Nb2Mo5 (C2/m, monoclinic) was studied in GGA-PBEsol, where its average DOS within approximately ±0.2 eV of the Fermi level equals 0.522 states/eV per atom.